Within HSE06 hybrid DFT, Ge_Sc in a-O0.6Sc0.4 (⟨…⟩ over sites) (remark: this method failed its lab check; a learned potential made the glass) is found to have an effective Hubbard U in charge state 0 of -1.37 eV.
Holes trapped by the film itself in a-Si0.4N0.4O0.2 (⟨…⟩ over sites) was studied in HSE06 hybrid DFT (remark: this method failed its lab check in oxides; a learned potential made the glass), where its effective Hubbard U in charge state +1 equals 0.87 eV.
Within HSE06 hybrid DFT, S_Hf in a-O0.6667Hf0.3333 (⟨…⟩ over sites) (remark: this method failed its lab check; a learned potential made the glass) is found to have an effective Hubbard U in charge state +1 of -2.78 eV and an effective Hubbard U in charge state 0 of 2.98 eV.